First-principles data

We ran LDA on Bi3 Ca8 O2 Sb1 (Amm2) and found that its unit cell volume is 690.8 Å³ and its number of formula units Z is 2.